At the r2SCAN level, MnCoAl2 (I4/mmm) shows a density ρ of 5.57 g/cm3, a decomposition energy ΔEd (compound minus competing phases) of 80 meV per atom, an E_coh of 4.13 eV atom⁻¹ and a DOS at EF of 0.40 per eV per atom. According to r²SCAN+rVV10, amorphous Ge–Se–S (20 at.% Ge, 48 at.% Se and 32 at.% S) (remark: a learned potential made the glass) has a density ρ of 3.554 g/cm3, a modulus of elasticity in tension of 12.023 GPa, a mean coordination number (MCN) of 2.404, an average bond length d_avg of 2.298 Å and a ΔE_form of -0.109 eV atom⁻¹. At the r²SCAN+rVV10 level, amorphous Ga–Se (22 at.% Ga and 78 at.% Se) (remark: a learned potential made the glass) shows a density ρ of 4.47 g/cm3. According to r2SCAN, cubic scandium tin oxide (Sc6Sn2O) (Fm-3m) has a density ρ of 4.84 g/cm3, a decomposition energy ΔEd (compound minus competing phases) of 47 meV per atom, an E_coh of 4.84 eV atom⁻¹ and a DOS at EF of 0.53 per eV per atom. According to HSE06, tetragonal potassium lanthanum chloride (KLaCl4) (P4/mmm) has a density ρ of 3.004 g/cm3, a nearest-neighbor distance averaged over all atoms of 2.985 Å, an a-axis length of 4.874 Å, a unit cell dimension c of 7.440 Å and an average distance from the Cl site to its 9 nearest neighbors of 3.263 Å. At the r2SCAN level, In2WO3 (P21/c) shows a density ρ of 7.42 g/cm3, an E_coh of 5.08 eV atom⁻¹ and a DOS at EF of 0.21 per eV per atom. At the r²SCAN+rVV10 level, amorphous Ge–Sb–Se (36 at.% Ge, 26 at.% Sb and 38 at.% Se) (remark: a learned potential made the glass) shows a density ρ of 5.195 g/cm3, a modulus of elasticity in tension of 30.552 GPa, a mean coordination number (MCN) of 3.047, an average bond length d_avg of 2.584 Å and a ΔE_form of -0.048 eV atom⁻¹. According to r2SCAN, tetragonal V-Au compound VAu4 (I4/m) has a density ρ of 16.38 g/cm3, a decomposition energy ΔEd (compound minus competing phases) of 17 meV per atom and an E_coh of 3.76 eV atom⁻¹. According to r2SCAN, amorphous Ni67Ir22Al6P5 (remark: a learned potential made the glass) has a density ρ of 11.928 g/cm3, a mean coordination number (MCN) of 12.013, an average bond length d_avg of 2.529 Å and a ΔE_form of -0.018 eV atom⁻¹. According to r²SCAN+rVV10, BaMnSe3 (C2/c) has a density ρ of 5.67 g/cm3, a decomposition energy ΔEd (compound minus competing phases) of 26 meV per atom and an E_coh of 4.11 eV atom⁻¹. According to r²SCAN+rVV10, orthorhombic K3TiMnFeAs4 (Aem2) has a density ρ of 3.43 g/cm3, a decomposition energy ΔEd (compound minus competing phases) of 147 meV per atom, an E_coh of 3.36 eV atom⁻¹ and a DOS at EF of 0.07 per eV per atom. According to HSE06, monoclinic Ga2B2AsPSb2 (C2) has a density ρ of 5.440 g/cm3, a nearest-neighbor distance averaged over all atoms of 2.194 Å, an a-axis length of 11.82 Å, a lattice constant b of 5.466 Å, a unit cell dimension c of 5.397 Å and a lattice angle β of the conventional cell of 116.6 degrees. At the r²SCAN+rVV10 level, tetragonal barium beryllium arsenide (BaBe2As2) (I4/mmm) shows a density ρ of 5.18 g/cm3, a decomposition energy ΔEd (compound minus competing phases) of -82 meV per atom and an E_coh of 4.02 eV atom⁻¹. According to r2SCAN, tetragonal chromium ruthenium germanide (Cr3Ru2Ge2) (P4/mmm) has a density ρ of 8.31 g/cm3, a decomposition energy ΔEd (compound minus competing phases) of 171 meV per atom, an E_coh of 4.43 eV atom⁻¹ and a DOS at EF of 0.49 per eV per atom. At the r2SCAN level, tetragonal hafnium vanadium silicide (HfVSi) (I4/mmm) (spin-paired calculation) shows a density ρ of 8.99 g/cm3, an E_coh of 6.00 eV atom⁻¹ and a DOS at EF of 0.458 per eV per atom. According to r2SCAN, Li5Cd4 (P-3m1) has a density ρ of 4.849 g/cm3, a nearest-neighbor distance averaged over all atoms of 2.837 Å, an a-axis length of 4.712 Å, a unit cell dimension c of 8.627 Å and an average distance from the Cd site to its 14 nearest neighbors of 3.071 Å.